Simulation summary

formula; space group; theory; result
Cu₁₃Mg₃Co₄Pt₃Rh₃O₂₆; R3, rhombohedral; r2SCAN+U; net moment 0.00 μB/formula unit
Ru₂FeSi; Fm3̄m, cubic; r2SCAN; total spin moment per formula unit 4.09 μB